Simulation summary

According to r2SCAN, on the structure from HSEsol, of the electrons alone, at long wavelengths, CuCd2GaTe4 (No. 121) has a refractive index n (r2SCAN) of 3.042 and a Δn (r2SCAN) of 0.035.